Calculated properties

FrTlNiF6 [Imma] | r2SCAN+U | modulus of the Ni atomic spin moment with SO coupling: 1.73 μB
SrMgGe2O6 [C2/c] | r2SCAN meta-GGA | electron occupation of the 4s subshell per germanium atom: 0.5 | centre of gravity of the occupied Ge 4s states with respect to the top of the valence band: -6.97 eV | electron occupation of the 4p subshell per germanium atom: 1.0 | centre of gravity of the occupied Ge 4p states with respect to the top of the valence band: -3.80 eV | electron occupation of the 2p subshell per oxygen atom: 5.2 | centre of gravity of the occupied O 2p states with respect to the top of the valence band: -2.05 eV
C12H10N2O7S2Zn2 [P-1] | r2SCAN+rVV10 | electron DOS mass m_de: 9.3 m_0 | effective density of states for electrons at room temperature: 7.1e+20 cm⁻³ | energy offset of the second conduction band from the first: 0.12 eV | hole effective mass: 16 m_0 | valence band DOS mass: 9.5 m_0 | effective valence band density of states (300 K): 7.3e+20 cm⁻³
Mg3Ru2Ga3 [P-62m] | DFT (PBEsol) | average DOS within approximately ±0.4 eV of the Fermi level: 0.480 states/eV per atom